Simulation summary

* sillenite-type bismuth silicon oxide, at 300 K: r2SCAN force from third-order IFCs as % of that from second-order IFCs at classical thermal displacements 14, % of heat-carrying phonon scattering from 4ph processes 19, percent of lattice heat conduction due to interband phonon tunneling 55
* stannite-type CoCu$_2$SiS$_4$, at 600 K: r2SCAN force from third-order IFCs as % of that from second-order IFCs at classical thermal displacements 27, % of heat-carrying phonon scattering from 4ph processes 23, percent of lattice heat conduction due to interband phonon tunneling 5
* Mn$_2$CoS$_4$ in C2/m, at 300 K: r2SCAN force from third-order IFCs as % of that from second-order IFCs at classical thermal displacements 20, % of heat-carrying phonon scattering from 4ph processes 10, percent of lattice heat conduction due to interband phonon tunneling 21
* K$_3$VO$_8$C in Cm, at 300 K: r2SCAN force from third-order IFCs as % of that from second-order IFCs at classical thermal displacements 16
* Sr3GaRhO6 in R-3c, at 300 K: r2SCAN force from third-order IFCs as % of that from second-order IFCs at classical thermal displacements 15, % of heat-carrying phonon scattering from 4ph processes 9, percent of lattice heat conduction due to interband phonon tunneling 21
* In$_5$AgSe$_8$ in P$\bar{4}$2m, at 600 K: r2SCAN+rVV10 force from third-order IFCs as % of that from second-order IFCs at classical thermal displacements 29, % of heat-carrying phonon scattering from 4ph processes 35, percent of lattice heat conduction due to interband phonon tunneling 19
* PdNiY$_2$O$_6$ in P2$_1$/c, at 600 K: r2SCAN+U force from third-order IFCs as % of that from second-order IFCs at classical thermal displacements 22, % of heat-carrying phonon scattering from 4ph processes 18, percent of lattice heat conduction due to interband phonon tunneling 23
* GaScZnO$_4$ in Imma, at 600 K: r2SCAN force from third-order IFCs as % of that from second-order IFCs at classical thermal displacements 23, % of heat-carrying phonon scattering from 4ph processes 9, percent of lattice heat conduction due to interband phonon tunneling 12
* Y$_2$CaSi$_2$S$_8$ in Cc, at 300 K: r2SCAN force from third-order IFCs as % of that from second-order IFCs at classical thermal displacements 16, % of heat-carrying phonon scattering from 4ph processes 19, percent of lattice heat conduction due to interband phonon tunneling 54
* Ba2OsH6 in Fm-3m, at 300 K: r2SCAN force from third-order IFCs as % of that from second-order IFCs at classical thermal displacements 20, % of heat-carrying phonon scattering from 4ph processes 10, percent of lattice heat conduction due to interband phonon tunneling 2
* Ho$_3$LiGe$_2$O$_8$F$_2$ in C2/c, at 600 K: r2SCAN force from third-order IFCs as % of that from second-order IFCs at classical thermal displacements 21, % of heat-carrying phonon scattering from 4ph processes 15, percent of lattice heat conduction due to interband phonon tunneling 39
* ordered Zr$_{0.125}$Ti$_{0.875}$N in Fm$\bar{3}$m, at 300 K: r2SCAN force from third-order IFCs as % of that from second-order IFCs at classical thermal displacements 14, % of heat-carrying phonon scattering from 4ph processes 14
* perovskite TiYO$_3$ in Pnma, at 600 K: r2SCAN+U force from third-order IFCs as % of that from second-order IFCs at classical thermal displacements 20, % of heat-carrying phonon scattering from 4ph processes 11, percent of lattice heat conduction due to interband phonon tunneling 23
* gallium antimonate in I4$_1$md, at 300 K: r2SCAN force from third-order IFCs as % of that from second-order IFCs at classical thermal displacements 12, % of heat-carrying phonon scattering from 4ph processes 3, percent of lattice heat conduction due to interband phonon tunneling 2
* trihafnium tetranitride in C2/m, at 300 K: r2SCAN force from third-order IFCs as % of that from second-order IFCs at classical thermal displacements 12, % of heat-carrying phonon scattering from 4ph processes 6, percent of lattice heat conduction due to interband phonon tunneling 2
* PdCuTeO$_6$ in C2/c, at 600 K: r2SCAN force from third-order IFCs as % of that from second-order IFCs at classical thermal displacements 19, % of heat-carrying phonon scattering from 4ph processes 18, percent of lattice heat conduction due to interband phonon tunneling 9
* double perovskite OsFeCa$_2$O$_6$, at 300 K: r2SCAN+U force from third-order IFCs as % of that from second-order IFCs at classical thermal displacements 16, % of heat-carrying phonon scattering from 4ph processes 7, percent of lattice heat conduction due to interband phonon tunneling 10
* FeNiAgF$_6$ in P$\bar{3}$1c, at 300 K: r2SCAN+U force from third-order IFCs as % of that from second-order IFCs at classical thermal displacements 22, % of heat-carrying phonon scattering from 4ph processes 17, percent of lattice heat conduction due to interband phonon tunneling 18
* stannite CCdTS, at 300 K: r2SCAN force from third-order IFCs as % of that from second-order IFCs at classical thermal displacements 22, % of heat-carrying phonon scattering from 4ph processes 24, percent of lattice heat conduction due to interband phonon tunneling 2
* Ba$_2$Sb$_2$O$_7$ in Imma, at 600 K: r2SCAN force from third-order IFCs as % of that from second-order IFCs at classical thermal displacements 21, % of heat-carrying phonon scattering from 4ph processes 21, percent of lattice heat conduction due to interband phonon tunneling 35
* Ag3TaS4 in P-43m, at 300 K: r2SCAN+rVV10 force from third-order IFCs as % of that from second-order IFCs at classical thermal displacements 19, % of heat-carrying phonon scattering from 4ph processes 36, percent of lattice heat conduction due to interband phonon tunneling 6
* RhAsSe in P213, at 300 K: r2SCAN force from third-order IFCs as % of that from second-order IFCs at classical thermal displacements 11, % of heat-carrying phonon scattering from 4ph processes 5, percent of lattice heat conduction due to interband phonon tunneling 1
* MgScCrS4 in Imma, at 300 K: r2SCAN force from third-order IFCs as % of that from second-order IFCs at classical thermal displacements 18, % of heat-carrying phonon scattering from 4ph processes 5, percent of lattice heat conduction due to interband phonon tunneling 2
* α-disodium disilicate, at 300 K: r2SCAN force from third-order IFCs as % of that from second-order IFCs at classical thermal displacements 14